Formula  Space group  Theory  Result
B1 radium selenide  -  PET-MAD-S 1.6+D3(BJ) (machine-learned potential)  unit cell volume (8 atoms) 319.8 Å³; volume per atom 39.97 Å³
Au₅In  R32  DFT-HSE06  unit cell volume (hexagonal axes, Z = 3) 326.0 Å³; volume per atom 18.11 Å³
SnHg4SeTe4  I4/mmm  PET-MAD-S 1.6 (machine-learned potential)  unit cell volume (20 atoms) 566.1 Å³; volume per atom 28.31 Å³
anti-ThCr2Si2-type La₂BiO₂  -  DFT-r2SCAN  unit cell volume 236.1 Å³; number of formula units Z 2
YHf₂Rh₃  P4/mmm  BEEF-vdW  unit cell volume 111.9 Å³; number of atoms in the cell 6; volume per atom 18.65 Å³
WIr₄Ag₃  I4/mmm  DFT-PBEsol  unit cell volume 241.6 Å³; number of formula units Z 2
MgZn₅TeSSe₄  Cm  MACE-MPA-0+D3(BJ) (machine-learned potential)  unit cell volume 569.2 Å³; number of formula units Z 2
nickel diselenide  P6₃mc  rVV10  unit cell volume (6 atoms) 117.2 Å³; volume per atom 19.53 Å³
WRuCu₂  I4̄m2  DFT-PBEsol  unit cell volume (Z = 2) 103.3 Å³
Rb₂SrCdBi₂  P4̄m2  DFT-HSE06  unit cell volume 248.0 Å³; number of atoms in the cell 6
2H-molybdenum(IV) selenide  -  DFT-HSE06  unit cell volume 139.4 Å³; number of formula units Z 2
InAlN2  Pmn21  DFT (LDA)  unit cell volume 99.89 Å³; number of formula units Z 2
tetragonal strontium tin oxide  I4/mcm  DFT-PBEsol  unit cell volume 264.4 Å³; number of formula units Z 4
Mg₄P₆As₁₂S  I4̄3m  DFT-PBEsol  unit cell volume (46 atoms) 1180 Å³
Sc₄TiN₅  C2/m  DFT-r2SCAN  unit cell volume (Z = 2) 218.0 Å³
Ta₃Si  I4̄  DFT-r2SCAN  unit cell volume 538.2 Å³; number of formula units Z 8
In5Al3N4Sb4  R3m  DFT-PBEsol  unit cell volume (hexagonal axes) 978.8 Å³; number of atoms in the cell 48
Sn2HfSiO8  P2  DFT-r2SCAN  unit cell volume (Z = 1) 130.1 Å³
Mn₆GaSnC₂  P4/mmm  DFT-r2SCAN  unit cell volume 133.5 Å³; number of atoms in the cell 10; volume per atom 13.35 Å³
muriate of potash  P6₃/mmc  DFT-r2SCAN  unit cell volume (Z = 2) 124.9 Å³
SnPbS2  Pm  r2SCAN+rVV10  unit cell volume (Z = 1) 99.86 Å³; volume per atom 24.97 Å³
Hf₅Mo₂  I4/mmm  DFT-HSE06  unit cell volume 286.4 Å³; number of atoms in the cell 14; volume per atom 20.46 Å³
Y₃ScPd₁₂  P4/mmm  DFT-r2SCAN  unit cell volume (Z = 1) 269.0 Å³; volume per atom 16.81 Å³
Ti₄GeC₅  P3m1  DFT-r2SCAN  unit cell volume (Z = 1) 105.9 Å³